Computed values

Calculations on Nb$_5$Cr (Cmmm, orthorhombic) with DFT-HSE06 yield a density of states within about 0.2 eV of the Fermi energy of 0.939 states/eV per atom. With r²SCAN+rVV10, we obtain for Li2TlBiBr6 (R-3) a linear pressure coefficient of E$_g$ of -209 meV/GPa, a calculated band gap volume deformation potential of 3.29 eV, a calculated logarithmic volume derivative of the minimum direct bandgap of 2.72 eV and a bulk modulus B of 15.7 GPa. Calculations on Dy$_2$CuGe$_4$O$_{12}$ (P-1, triclinic) with DFT-r2SCAN yield a bulk modulus K of 103 GPa. With r²SCAN+rVV10, we obtain for C5H4N2O5Sr (P21/c) a Sr–O nearest-neighbor distance of 2.51 angstrom. With DFT-r2SCAN, we obtain for SnAs2O4 (P21/c) (at 300 K) a cubic-to-harmonic force ratio in percent at classical thermal displacements of 16, a four-phonon share of heat-carrying phonon scattering in per cent of 22 and an off-diagonal contribution to lattice thermal conductivity in percent of 26. With vdW-DF2, we obtain for In$_2$BNP$_2$ (Cm, monoclinic) a ΔH$_f$ of -0.02 eV per atom. Calculations on ZrTi2B6 (P6/mmm) with DFT-r2SCAN yield an ω$_p$ of 3.87 eV, an rms electron group velocity at E$_F$ of 6.90 ×10⁵ m/s, a resistivity–mean free path product (ρλ) of 23.5 ×10⁻¹⁶ Ω m², a minimum plasma energy ħω_p of 3.74 eV, a plasma frequency along the direction where it is highest of 3.94 eV and a resistivity × MFP along the best axis of 22.4 ×10⁻¹⁶ Ω m². Calculations on molybdenum diphosphide (MoP$_2$) (C2/m, monoclinic) (at 9 GPa) with DFT-PBEsol yield a density of states within about 0.2 eV of the Fermi energy of 0.194 states/eV per atom. Calculations on a Ga substitutional on Si (9-fold site) in NbMoSi (P31m, trigonal) (1 in 9) with DFT-r2SCAN yield a density of states within about 0.4 eV of the Fermi energy of 0.450 states/eV per atom. Calculations on AgZn$_2$F$_6$ (C2/m, monoclinic) with DFT-r2SCAN yield an average volume per atom of 12.6 Å3/atom. Calculations on Ca$_3$Al$_2$As$_2$P$_2$ (C2/c, monoclinic) with DFT-HSE06 yield a calculated smallest direct band-gap energy E$_g$,dir of 1.86 eV. Calculations on Ca4AgAuN2 (Amm2) with DFT-r2SCAN yield an optical absorption per unit volume of a small spherical particle in water between 400 and 700 nm of 22 μm²/μm³ and an optical absorption per unit volume of a small spherical particle in water between 700 and 1350 nm of 6.5 μm²/μm³.